Computed values

When CaCu₂ (C2/m, monoclinic) is calculated with r2SCAN, the nearest neighbours (Cu–Cu) is 2.42 Å and the nearest neighbours (Ca–Cu) is 2.99 Å.
When Mg2MoGa3 (Cmcm) is calculated with r2SCAN, the nearest neighbours (Ga–Ga) is 2.55 Å, the nearest neighbours (Mo–Ga) is 2.57 Å and the nearest neighbours (Mg–Ga) is 2.90 Å.
When GaOF (Pmmn, orthorhombic) is calculated with r2SCAN+rVV10, the nearest neighbours (Ga–F) is 1.92 Å and the nearest neighbours (Ga–O) is 1.93 Å.
When Y₂Ni₄GeP₃ (P4̄m2, tetragonal) is calculated with r2SCAN, the nearest neighbours (Ni–P) is 2.25 Å, the nearest neighbours (Ni–Ge) is 2.32 Å and the nearest neighbours (Y–P) is 2.97 Å.
We ran r2SCAN on YPd₉In₂ (P4/mmm, tetragonal) and found that its nearest neighbours (Pd–Pd) is 2.80 Å, its nearest neighbours (Pd–In) is 2.81 Å and its nearest neighbours (Y–Pd) is 2.86 Å.
When Pd3CuZn2 (P4/mmm) is calculated with r2SCAN, the nearest neighbours (Pd–Zn) is 2.59 Å and the nearest neighbours (Pd–Cu) is 2.60 Å.
When Y₃Mg₃PdCu₂ (P6̄2m, hexagonal) is calculated with r2SCAN, the nearest neighbours (Mg–Pd) is 2.71 Å, the nearest neighbours (Mg–Cu) is 2.87 Å and the nearest neighbours (Y–Cu) is 3.02 Å.
We ran r2SCAN on CeAuO (P4/nmm, tetragonal) and found that its nearest neighbours (Ce–O) is 2.33 Å and its nearest neighbours (Au–Au) is 3.09 Å.
We ran r2SCAN+rVV10 on Fr₂CrAs₂ (Ibam, orthorhombic) and found that its nearest neighbours (Cr–As) is 2.42 Å and its nearest neighbours (Fr–As) is 3.70 Å.
We ran r2SCAN on Y₂Co₃Al (P6₃/mmc, hexagonal) and found that its nearest neighbours (Co–Co) is 2.50 Å, its nearest neighbours (Co–Al) is 2.66 Å and its nearest neighbours (Y–Co) is 3.03 Å.
We ran r2SCAN on SrIrGa₂ (Pmmn, orthorhombic) and found that its nearest neighbours (Ir–Ga) is 2.54 Å and its nearest neighbours (Sr–Ga) is 3.25 Å.
When Ba₃PdPt (C2/m, monoclinic) is calculated with r2SCAN, the nearest neighbours (Pd–Pd) is 2.80 Å and the nearest neighbours (Ba–Pt) is 3.11 Å.
When HfIrGa₂ (Cmcm, orthorhombic) is calculated with r2SCAN, the nearest neighbours (Ir–Ga) is 2.52 Å and the nearest neighbours (Hf–Ir) is 2.77 Å.
We ran r2SCAN+rVV10 on CaTmInCl₆ (P3̄1c, trigonal) and found that its nearest neighbours (Tm–Cl) is 2.60 Å, its nearest neighbours (Ca–Cl) is 2.73 Å and its nearest neighbours (In–Cl) is 3.14 Å.
When YNiRuSi₂ (I4̄m2, tetragonal) is calculated with r2SCAN, the nearest neighbours (Ni–Si) is 2.34 Å, the nearest neighbours (Ru–Si) is 2.34 Å and the nearest neighbours (Y–Si) is 3.06 Å.
When ordered VBr₁.₅Cl₀.₅ (C2/m, monoclinic) is calculated with r2SCAN+U+rVV10, the nearest neighbours (V–Cl) is 2.51 Å and the nearest neighbours (V–Br) is 2.63 Å.
When SrAu2ZnGa (I-4m2) is calculated with r2SCAN, the nearest neighbours (Au–Ga) is 2.61 Å, the nearest neighbours (Au–Zn) is 2.61 Å and the nearest neighbours (Sr–Au) is 3.39 Å.
We ran r2SCAN on La₅Si₂As (I4/mcm, tetragonal) and found that its nearest neighbours (Si–Si) is 2.55 Å, its nearest neighbours (La–Si) is 3.13 Å and its nearest neighbours (La–As) is 3.30 Å.
We ran r2SCAN on HfAuZn₃ (Pnma, orthorhombic) and found that its nearest neighbours (Au–Zn) is 2.59 Å, its nearest neighbours (Zn–Zn) is 2.64 Å and its nearest neighbours (Hf–Zn) is 2.86 Å.
We ran r2SCAN+rVV10 on NiAl₂Se₄ (R3̄m, rhombohedral) and found that its nearest neighbours (Al–Se) is 2.31 Å and its nearest neighbours (Ni–Se) is 2.52 Å.
When KCuPO4 (Cmce) is calculated with r2SCAN+U, the nearest neighbours (P–O) is 1.50 Å, the nearest neighbours (Cu–O) is 1.91 Å and the nearest neighbours (K–O) is 2.63 Å.
When HfTiFeRu (P4mm, tetragonal) is calculated with r2SCAN, the nearest neighbours (Ti–Fe) is 2.63 Å, the nearest neighbours (Ti–Ru) is 2.67 Å and the nearest neighbours (Hf–Fe) is 2.71 Å.
We ran r2SCAN on Nb4FeNi (P4/mcc) and found that its nearest neighbours (Fe–Fe) is 2.46 Å, its nearest neighbours (Ni–Ni) is 2.46 Å and its nearest neighbours (Nb–Fe) is 2.64 Å.
When CaHf₁₅O₃₁ (P1, triclinic) is calculated with r2SCAN, the nearest neighbours (Hf–O) is 1.97 Å and the nearest neighbours (Ca–O) is 2.21 Å.
When TlU(AsO₄)₂ (P3̄m1, trigonal) is calculated with r2SCAN+U, the nearest neighbours (As–O) is 1.63 Å, the nearest neighbours (U–O) is 2.13 Å and the nearest neighbours (Tl–O) is 3.17 Å.
When Fe4BiAs12 (Im-3) is calculated with r2SCAN, the nearest neighbours (Fe–As) is 2.40 Å and the nearest neighbours (Bi–As) is 3.16 Å.
We ran r2SCAN on Gd₂(SO₄)₃ (R3̄c, rhombohedral) and found that its nearest neighbours (S–O) is 1.47 Å and its nearest neighbours (Gd–O) is 2.27 Å.
When YNb2Fe2 (I4/mmm) is calculated with r2SCAN, the nearest neighbours (Fe–Fe) is 2.27 Å, the nearest neighbours (Nb–Fe) is 2.53 Å and the nearest neighbours (Y–Fe) is 3.22 Å.
We ran r2SCAN on VCr2 (I4/mmm) and found that its nearest neighbours (Cr–Cr) is 2.53 Å and its nearest neighbours (V–Cr) is 2.56 Å.
We ran r2SCAN on Y₈Rh₅C₁₂ (C2/m, monoclinic) and found that its nearest neighbours (C–C) is 1.29 Å, its nearest neighbours (Rh–C) is 1.95 Å and its nearest neighbours (Y–C) is 2.35 Å.
When AuCu3-type YSn₃ is calculated with r2SCAN, the nearest neighbours (Y–Sn) is 3.32 Å.
We ran r2SCAN on Ag6ZnAl (P4/mmm) and found that its nearest neighbours (Ag–Ag) is 2.86 Å, its nearest neighbours (Ag–Al) is 2.86 Å and its nearest neighbours (Ag–Zn) is 2.86 Å.